First-principles data

Cu3SbSe4 (space group I-42m) / r2SCAN + SOC (remark: The undoped crystal's own electrons and holes change the coefficient by 10 μV/K or more up to 10²¹ per cm³ at 300 K, up to 10²¹ at 600 K and up to 10²¹ at 900 K, and the second set's often at heavier doping and lower temperature too. Those values hang on the overlap, and on giving electrons and holes the same relaxation time. r2SCAN can close a real gap. HSE06 gives these bands no gap) / undoped conductivity over relaxation time (a, 300 K) 68 ×10¹⁸ per Ω m s / undoped conductivity over relaxation time (a, 600 K) 71 ×10¹⁸ per Ω m s / undoped conductivity over relaxation time (a, 900 K) 77 ×10¹⁸ per Ω m s / undoped conductivity over relaxation time (c, 300 K) 42 ×10¹⁸ per Ω m s / undoped conductivity over relaxation time (c, 600 K) 43 ×10¹⁸ per Ω m s / undoped conductivity over relaxation time (c, 900 K) 47 ×10¹⁸ per Ω m s